Calculations on Pb3S2Se (Immm) with SevenNet-0 (machine-learned potential) yield a volume of the conventional unit cell of 337.1 Å³ and a number of formula units Z of 2. Calculations on C4H12I4PtS2 (P21/c) with r2SCAN+rVV10 yield a volume of the conventional unit cell (46 atoms) of 692.8 Å³ and a volume per atom of 15.06 Å³. With r2SCAN, we obtain for Sr2NiO3 (P42/mmc) a volume of the conventional unit cell (12 atoms) of 170.2 Å³. With r2SCAN, we obtain for Cd4MgS5 (R3m) a volume of the conventional unit cell (hexagonal axes) of 745.1 Å³ and a number of atoms in the cell of 30.